Computed values

According to HSE06, Pb₃Se₄Sn₂Te in R3m, No. 160 has a conventional cell volume (hexagonal axes, Z = 3) of 888.3 Å³.
According to PET-OMAD-S (machine-learned potential), AgCuO in Cmme, No. 67 has a conventional cell volume of 178.1 Å³ and a number of formula units Z of 4.